Compound	Symmetry	Functional	Volume of the conventional unit cell [Å³]	Number of formula units Z
S3 Se3 Ti1 Zr2	Cm, #8	rVV10	424.7	2